Calculated properties

GaW5Ta6 in Immm
functional: r²SCAN
energy above hull: 57 meV/atom
cohesive energy: 7.64 eV/atom
states at Fermi level: 0.61 per eV per atom
unenhanced Sommerfeld coefficient: 17.4 mJ/(mol K²)
density: 17.11 g/cm³
formation energy with spin-orbit coupling: -0.107 eV/atom